First-principles data

[DFT (PBEsol)] Sc4RuNi2Zn intermetallic (space group R-3m, no. 166): unit cell volume (hexagonal axes) = 386.3 Å³, number of formula units Z = 3, volume per atom = 16.09 Å³
[DFT (r2SCAN)] Ba2Pt4GeAs3 (space group P-4m2, no. 115): unit-cell volume (10 atoms) = 210.2 Å³
[PET-OMAD-S+D3(BJ) (machine-learned potential)] Sb2SeTe2 (space group R3m, no. 160): unit cell volume (hexagonal axes, Z = 3) = 417.7 Å³
[DFT (r2SCAN)] SnP (tin phosphide) (space group Cmcm, no. 63): volume of the unit cell = 184.6 Å³, number of atoms in the cell = 8
[PET-OMAD-S (machine-learned potential)] RhCuAl2 intermetallic (space group P4/mmm, no. 123): unit-cell volume = 51.97 Å³, number of formula units Z = 1
[DFT (PBE)] ordered Cd0.5Zn0.5Te (space group P3m1, no. 156): volume of the conventional unit cell (4 atoms) = 133.1 Å³, volume per atom = 33.28 Å³
[DFT (r2SCAN)] CrB-type ZrAl (space group Cmcm): cell volume V (Z = 4) = 157.0 Å³
[hybrid DFT (HSE06)] Cs2NaIrO6 (cesium sodium iridium oxide) (space group Fm-3m, no. 225): cell volume = 664.4 Å³, number of formula units Z = 4
[hybrid DFT (HSE06)] Cu2GeSSe2 (space group Cmc21, no. 36): unit cell volume (Z = 4) = 497.5 Å³
[DFT (PBE)] MgCdS2 (space group P3m1): unit cell volume = 97.84 Å³, number of formula units Z = 1
[BEEF-vdW] NaBaNb2O6 (sodium barium niobium oxide) (space group P4/mmm, no. 123): conventional cell volume = 134.0 Å³, number of formula units Z = 1, volume per atom = 13.40 Å³
[DFT (r2SCAN)] NaCl-type ThC: unit-cell volume (8 atoms) = 154.3 Å³, volume per atom = 19.29 Å³
[DFT (r2SCAN)] Ti37S40 (space group P-6m2): unit cell volume = 1190 Å³, number of formula units Z = 1
[DFT (r2SCAN)] Ba2RhNbO6 (barium rhodium niobium oxide) (space group Fm-3m, no. 225): cell volume V = 531.2 Å³, number of atoms in the cell = 40, volume per atom = 13.28 Å³
[SevenNet-0 (machine-learned potential)] ZrNbO4 (zirconium niobium oxide) (space group Pmmm, no. 47): unit cell volume (Z = 2) = 153.9 Å³
[DFT (PBEsol)] NbSe4 (niobium selenide) (space group P4/mcc, no. 124): conventional cell volume = 219.8 Å³, number of formula units Z = 2